DFT results

crystal	symmetry	system	functional	remark	result
Ti4IrPd	P4/mmm	-	r²SCAN	-	Ti 3d contribution to N(EF) in states per eV per Ti atom 0.49; Ir 5d contribution to N(EF) in states per eV per Ir atom 0.24; Pd 4d contribution to N(EF) in states per eV per Pd atom 0.25
monoclinic TlEu(CO3)2	C2/c	-	HSE06	-	calculated minimum direct band gap 2.23 eV
cubic Sr2Ir (110) surface	Fm-3m	outermost layer Sr2Ir, subsurface Sr2Ir	r²SCAN	-	mean in-plane tensile surface stress 0.7 N/m
monoclinic GdBrCl2	C2/m	-	r2SCAN+rVV10	-	formation energy per atom -2.45 eV/atom
monoclinic Mg2Cd2Hg2Te5S	C2	-	HSE06	-	calculated band gap 1.35 eV
cubic Ba4MnTa3O12	Im-3m	-	r2SCAN+U	-	Ba 5d contribution to N(EF) in states per eV per Ba atom 0.041; Mn 3d contribution to N(EF) in states per eV per Mn atom 0.081; Ta 5d contribution to N(EF) in states per eV per Ta atom 0.82; O 2p contribution to N(EF) in states per eV per O atom 0.047
trigonal TiMoS2Te2	P3m1	shear strain of +1.5% between the [11-20] and [0001] directions	rVV10	without LO-TO splitting	ω_max(Γ) 374 cm^-1
rhombohedral Mg2SeS	R-3m	temperature: 300, mass of: Se, mass: 32.1	Boltzmann equation in PET-MAD, on a structure that the potential relaxed and DFT didn't, with Se's mass set to 32.1	-	coherence fraction κC/κL at room temperature (MLIP, BTE, one element's mass changed) 4.53 %; four-phonon scattering fraction for heat-carrying phonons at room temperature (BTE, MLIP, one element's mass changed) 20.2 %; mean free path above which phonons carry half of the heat at room temperature (Boltzmann transport equation, machine-learned potential, altered mass for one element) 9.5 nm; κ_lat(300 K) along the a axis from the BTE with MLIP force constants and mass substitution on one element 7.31 W m⁻¹ K⁻¹; κL along b at room temperature (BTE, MLIP, one element's mass modified) 7.31 W m⁻¹ K⁻¹; c-axis κL at room temperature (MLIP, phonon BTE, one element's mass modified) 8.51 W m⁻¹ K⁻¹
monoclinic LaCuTeS	P2_1/c	-	Boltzmann equation in r2SCAN	-	coherence fraction κC/(κP + κC) at room temperature from r2SCAN BTE calculations 8.01 %; ratio of κL in the most conductive direction to that in the least conductive at room temperature (Boltzmann transport, r²SCAN) 1.61; lattice thermal conductivity along the least conductive direction at room temperature (r2SCAN) 1.39 W m⁻¹ K⁻¹; mean ratio of phonon line width to phonon frequency at room temperature (DFT-BTE, r2SCAN) 2.31 %; κl,avg (300 K, phonon BTE, r2SCAN) 1.76 W m⁻¹ K⁻¹
tetragonal ScNb3Fe3CoAl16	P4mm	double counting: fixed, bands: pbesol, kelvin: 600	PBEsol+DMFT at 600 K with a fixed double counting	-	magnetic-ion character at the poorer band edge in DMFT, set to 0 if gapless or if a wide band determines the gap 0.00 %
rhombohedral RbK2Ag3Bi2	R-3m	-	r2SCAN+rVV10	-	volume per atom 31.7 A^3/atom
trigonal PbMnPtO6	P-31c	-	r2SCAN shifted to the HSE06 gap	-	calculated excess of the optical onset over the energy gap 0.10 eV; lowest photon energy with direct absorption coefficient α_dir ≥ 10 μm⁻¹ 1.55 eV; direct absorption coefficient at 589 nm 24 per μm; theoretical maximum power conversion efficiency of a 0.5 μm thick solar cell from direct absorption 29.3 %